With BLYP, we obtain for spinel CdS<sub>4</sub>Sc<sub>2</sub> a unit cell volume (56 atoms) of 1326 Å³.
With r2SCAN meta-GGA, we obtain for Ga5In3N8 (P3m1) a unit cell volume of 206.6 Å³, a number of atoms in the cell of 16 and a volume per atom of 12.91 Å³.
Calculations on NbIrPb (F-43m) with r2SCAN+SOC yield a volume of the conventional unit cell of 249.7 Å³ and a number of formula units Z of 4.
With r2SCAN+U, we obtain for F<sub>14</sub>Rb<sub>2</sub>Ti<sub>3</sub> (P321, No. 150) a cell volume V (Z = 1) of 311.0 Å³ and a volume per atom of 16.37 Å³.
With PET-OMat-S (machine-learned potential), we obtain for C<sub>4</sub>Ti<sub>3</sub>V<sub>3</sub> (P3m1, No. 156) a volume of the unit cell of 114.6 Å³, a number of formula units Z of 1 and a volume per atom of 11.46 Å³.
Calculations on AlCuHg<sub>2</sub>Te<sub>4</sub> (I-42m, No. 121) with r2SCAN+rVV10 yield a volume of the conventional unit cell (16 atoms) of 490.2 Å³.
With r2SCAN meta-GGA, we obtain for HfSbSc (P4/nmm, No. 129) a unit cell volume (6 atoms) of 136.9 Å³.
Calculations on S<sub>2</sub>Se<sub>4</sub>Sn<sub>2</sub>Ta (P3m1, No. 156) with rev-vdW-DF2 yield a cell volume (Z = 1) of 214.4 Å³ and a volume per atom of 23.82 Å³.